formula	space group	theory	titanium 3d density of states at the Fermi energy per eV per titanium atom	nickel 3d density of states at the Fermi energy per eV per nickel atom	aluminum 3p density of states at the Fermi energy per eV per aluminum atom
TiNi<sub>6</sub>Al<sub>3</sub>	P2<sub>1</sub>/m	r2SCAN meta-GGA	0.87	0.58	0.28